With PET-OMAD-S (machine-learned potential), we obtain for Na2AlH5 (P4/mmm) a C44 of 2.66 GPa and a ν (Hill average) of 0.337. Calculations on tetragonal Ir4MnNb5 (P4/mmm) with PET-OMat-S (machine-learned potential) (remark: doubtful: the cell is unstable against strain in DFT) yield a C44 of 40.00 GPa, a ν (Hill average) of 0.386, a longitudinal acoustic velocity (polycrystalline average) of 4.830 km s⁻¹, an aggregate shear-wave velocity VS of 2.079 km s⁻¹ and a ΘD (elastic) of 278.3 K. With SevenNet-0 (machine-learned potential), we obtain for rhombohedral Ni7W6 (R-3m) a C44 of 57.16 GPa, a ν (Hill average) of 0.374, a longitudinal acoustic velocity (polycrystalline average) of 5.154 km s⁻¹, an aggregate shear-wave velocity VS of 2.315 km s⁻¹ and a ΘD (elastic) of 330.5 K. Calculations on rhombohedral ordered Zn0.25Hg0.75Se0.25Te0.75 (R3m) with PET-OMat-S (machine-learned potential) yield a C44 of 13.25 GPa, a ν (Hill average) of 0.320, a longitudinal acoustic velocity (polycrystalline average) of 2.839 km s⁻¹, an aggregate shear-wave velocity VS of 1.461 km s⁻¹ and a ΘD (elastic) of 151.0 K. Calculations on FeNi7 (P-6m2) with PET-OMat-S (machine-learned potential) yield a C44 of 65.18 GPa, a ν (Hill average) of 0.301, a longitudinal acoustic velocity (polycrystalline average) of 5.767 km s⁻¹, an aggregate shear-wave velocity VS of 3.075 km s⁻¹ and a ΘD (elastic) of 461.4 K. Calculations on rhombohedral FeCo4 (R-3m) with MACE-MPA-0 (machine-learned potential) yield a C44 of 49.56 GPa, a ν (Hill average) of 0.334, a longitudinal acoustic velocity (polycrystalline average) of 5.232 km s⁻¹, an aggregate shear-wave velocity VS of 2.614 km s⁻¹ and a ΘD (elastic) of 390.3 K. With SevenNet-0 (machine-learned potential), we obtain for tetragonal Hg4BeS5 (I-4) a C44 of 25.83 GPa, a highest zone-center phonon frequency of the computed cell of 486.0 cm^-1, a ν (Hill average) of 0.344, a longitudinal acoustic velocity (polycrystalline average) of 3.353 km s⁻¹, an aggregate shear-wave velocity VS of 1.635 km s⁻¹ and a ΘD (elastic) of 190.0 K. Calculations on tetragonal Ni2PdCo (P4/mmm) with PET-OMat-S (machine-learned potential) yield a C44 of 109.3 GPa, a ν (Hill average) of 0.308, a longitudinal acoustic velocity (polycrystalline average) of 5.533 km s⁻¹, an aggregate shear-wave velocity VS of 2.913 km s⁻¹ and a ΘD (elastic) of 423.6 K. With MACE-MPA-0 (machine-learned potential), we obtain for tetragonal AuNb (P4/mmm) a C44 of 104.6 GPa, a ν (Hill average) of 0.352, a longitudinal acoustic velocity (polycrystalline average) of 4.607 km s⁻¹, an aggregate shear-wave velocity VS of 2.201 km s⁻¹ and a ΘD (elastic) of 283.2 K. Calculations on cubic Pb6SiO8 (F-43m) with GGA-PBEsol yield a C44 of 27.51 GPa, a median optical excitation energy of 5.127 eV, a ν (Hill average) of 0.252, a longitudinal acoustic velocity (polycrystalline average) of 2.875 km s⁻¹, an aggregate shear-wave velocity VS of 1.655 km s⁻¹ and a ΘD (elastic) of 202.6 K. Calculations on rhombohedral CuGeAsSe (R3m) with MACE-MPA-0 (machine-learned potential) yield a C44 of 19.75 GPa, a ν (Hill average) of 0.331, a longitudinal acoustic velocity (polycrystalline average) of 3.953 km s⁻¹, an aggregate shear-wave velocity VS of 1.987 km s⁻¹ and a ΘD (elastic) of 235.3 K. With GGA-PBEsol, we obtain for HfCu2Zn (Fm-3m) a C44 of 74.14 GPa, a ν (Hill average) of 0.354, a longitudinal acoustic velocity (polycrystalline average) of 4.374 km s⁻¹, an aggregate shear-wave velocity VS of 2.081 km s⁻¹ and a ΘD (elastic) of 288.6 K. Calculations on tetragonal ordered Ga0.4Al0.6Bi (I-4m2) with GGA-PBEsol yield a C44 of 27.13 GPa, a ν (Hill average) of 0.286, a longitudinal acoustic velocity (polycrystalline average) of 3.279 km s⁻¹, an aggregate shear-wave velocity VS of 1.794 km s⁻¹ and a ΘD (elastic) of 187.7 K. With MACE-MPA-0 (machine-learned potential), we obtain for Ca2PdAuP2 (P-6m2) a C44 of 30.00 GPa, a ν (Hill average) of 0.316, a longitudinal acoustic velocity (polycrystalline average) of 4.485 km s⁻¹, an aggregate shear-wave velocity VS of 2.325 km s⁻¹ and a ΘD (elastic) of 283.4 K. With SevenNet-0 (machine-learned potential), we obtain for hexagonal InHf4LiC2 (P-6m2) a C44 of 20.45 GPa, a ν (Hill average) of 0.335, a longitudinal acoustic velocity (polycrystalline average) of 3.824 km s⁻¹, an aggregate shear-wave velocity VS of 1.906 km s⁻¹ and a ΘD (elastic) of 241.6 K. Calculations on TaIrTiAl (F-43m) with HSE (remark: not the ground state) yield a C44 of 128.0 GPa, a largest on-site spin moment of 1.830 Bohr magnetons, a ν (Hill average) of 0.270, a longitudinal acoustic velocity (polycrystalline average) of 5.437 km s⁻¹, an aggregate shear-wave velocity VS of 3.053 km s⁻¹ and a ΘD (elastic) of 404.9 K.